monoclinic Y4CTe2S in P2/m; HSE06; calculated E_gap with SO coupling: 0.00 eV
InxGa1−xAs (x = 0.111) in F-43m, random substitutional alloy; HSE06; calculated E_gap with SO coupling: 1.17 eV; calculated band gap bowing parameter: 0.61 eV